When In3GaAl4P6As2 (Cm, no. 8) is calculated with PET-OMAD-S (machine-learned potential), the cell volume V is 728.6 Å³, the number of formula units Z is 2 and the volume per atom is 22.77 Å³.
We ran DFT-PBEsol on Ca3NF3 (P21/m) and found that its cell volume V is 209.4 Å³ and its number of atoms in the cell is 14.
We ran DFT-PBE on H3Si2BO4 (I41, no. 80) and found that its cell volume V is 1131 Å³, its number of atoms in the cell is 40 and its volume per atom is 28.28 Å³.
We ran DFT (LDA) on Fe2SiGe (P4/mmm, no. 123) and found that its cell volume V is 42.60 Å³ and its number of formula units Z is 1.
We ran DFT-r2SCAN on CaPdO2 (C2/m, no. 12) and found that its cell volume V (8 atoms) is 105.0 Å³.
We ran PBE+U on NaZnCoF6 (P42nm, no. 102) and found that its cell volume V (18 atoms) is 225.9 Å³.
We ran DFT-r2SCAN on Sr5(BO3)3Br (C2221, no. 20) and found that its cell volume V is 1078 Å³ and its number of atoms in the cell is 72.
We ran DFT-PBEsol on CuGaC4P4 (P-43m) and found that its cell volume V is 290.8 Å³ and its number of atoms in the cell is 10.
When AgBC4N4 (P-43m) is calculated with DFT-PBEsol, the cell volume V is 184.1 Å³ and the number of formula units Z is 1.
We ran DFT-PBEsol on Ti4WZn3 (P4/mmm, no. 123) and found that its cell volume V is 121.4 Å³ and its number of atoms in the cell is 8.
When Ti2AuZnSb3 (P3m1) is calculated with r2SCAN+rVV10, the cell volume V (77 atoms) is 1663 Å³.
We ran DFT-r2SCAN on MgAgF4 (P21/c, no. 14) and found that its cell volume V (12 atoms) is 145.2 Å³.